Simulation summary

HSE06 hybrid DFT predicts that B2 NiMn [Pm-3m] (+0.5% biaxial strain in the (001) plane) has a calculated VBM–CBM gap of 0.00 eV. Measurements on unstrained NiMn (L1_0, P4/mmm) find a band gap of 0 eV (a metal, no gap).